Simulation summary

compound	space group	system	functional	energy relative to the Fm3̄m ordering [meV atom⁻¹]
Cs₂LiLuI₆	#123	P4/mmm-ordered, unlike-pair fraction 33%	SevenNet-0 (machine-learned potential)	55.26